Computed values

compound, space group, case, theory, size of cubic forces relative to harmonic forces in per cent for classical thermal motion, percentage of the inverse lifetime of heat-carrying phonons due to four-phonon collisions, coherences' conductivity κ_C as a percentage of total lattice thermal conductivity
rhombohedral MgNiTi2O6, "R3, #146", for T = 300 K, r²SCAN+U, 14, 4, 4
NaGe2VO6, C2/c, at 600 K, r²SCAN+U, 23, 14, 28
CaSn2O5, P-1, at 300 K, r2SCAN, 15, 20, 15
monoclinic MgSb2S4, "C2/m, #12", for T = 300 K, r²SCAN+rVV10, 18, 6, 5
tetragonal Cs2IrBr4Cl2, "I4/mmm, #139", for T = 300 K, r²SCAN+rVV10, 23, 16, 11
tetragonal ordered Cd0.25Zn0.75Se, "P-4m2, #115", for T = 300 K, r²SCAN+rVV10, 22, 17, 1
monoclinic bismuth metasilicate (Bi2SiO5), "C2/c, #15", for T = 300 K, r2SCAN, 14, 17, 58
RbAlF4, Pmmn, at 300 K, r2SCAN, 17, 17, 19